When Ni3Ta2S8 in Pbam is calculated with DFT-r2SCAN, the mean electron effective mass is 0.79 m_e. When UBeKS4 in P21/m is calculated with DFT-r2SCAN, the mean electron effective mass is 2.20 m_e. When GaInS2 in C2/c is calculated with DFT-r2SCAN, the mean electron effective mass is 0.30 m_e. When IrAmNaH6 in F-43m is calculated with DFT-r2SCAN, the mean electron effective mass is 0.54 m_e. When Mo3RbCs2F12 in R-3m is calculated with r²SCAN+U, the mean electron effective mass is 1.50 m_e. When ZrAg2SeS2 in C2/m is calculated with DFT-r2SCAN, the mean electron effective mass is 1.80 m_e. We ran LDA (VWN) on Ca2Sr2Sb2S in I4/mmm and found that its mean electron effective mass is 0.25 m_e. When CdClI in C2/m is calculated with DFT (LDA), the mean electron effective mass is 0.26 m_e. We ran DFT-PBEsol on Na2ZnSnSe4 in Fmm2 and found that its mean electron effective mass is 0.24 m_e. When Sr3BaH4As4 in Imm2 is calculated with MS-PBEl, the mean electron effective mass is 0.64 m_e. We ran r²SCAN+rVV10 on UHg2RbCl6 in P-3m1 and found that its mean electron effective mass is 23.00 m_e. When Ti2LaNaO6 in P4/mmm (-2% (100) biaxial strain) is calculated with DFT-PBEsol (remark: doubtful), the mean electron effective mass is 0.59 m_e.